Computed values

| Crystal | Space group | Functional | Remark | Result |
|---|---|---|---|---|
| InCrO3 | R-3 | r2SCAN | - | unit cell volume (hexagonal axes, Z = 6) 335.4 Å³ |
| TiAg2Au intermetallic | I4/mmm, No. 139 | HSE06 | doubtful: it relaxed to a cell whose proportions differ from the given one's by over 8% | unit cell volume (Z = 2) 141.3 Å³; volume per atom 17.66 Å³ |
| NaLiSe2 | P3m1 | PBEsol | - | unit cell volume 175.5 Å³; number of formula units Z 2; volume per atom 21.93 Å³ |
| hafnium aluminum arsenide (HfAlAs) | P4/nmm, No. 129 | PBEsol | - | unit cell volume (Z = 2) 109.0 Å³ |